With DFT (r2SCAN), we obtain for Ca8Co (No. 225) a unit cell volume of 1383 Å³, a number of atoms in the cell of 36 and a volume per atom of 38.41 Å³.